compound & symmetry & method & effective mass of electrons [m0] \\
\hline
Na$_2$MnNpCl$_8$ & #10 & r2SCAN+U+rVV10 & 23.00 \\
Cs$_4$AgAuPAs & #8 & GGA-PBEsol & 0.36 \\
CsRbPdF$_6$ & #156 & r²SCAN & 9.50 \\
Pb3Se2At2 & C2/m & r2SCAN+rVV10 & 0.26 \\
Ba$_3$CaS$_4$ & #51 & optB88-vdW & 0.45 \\
RaLaZnRuO$_6$ & #8 & r²SCAN & 6.20 \\
Tl$_2$PrNdS$_4$ & #10 & r2SCAN+rVV10 & 0.94 \\
Cs4Cu4TeSe3 & Cm & r²SCAN & 0.37 \\